Calculated properties

Compound & Space group & System & Method & Remark & Energy with respect to the ferromagnetically initialized state [meV per Ni atom] \\
\hline
Ni2Pd3 & C2/c, no. 15 & no spin & HSE & doubtful: it includes the strain energy of another functional's geometry & 955.2 \\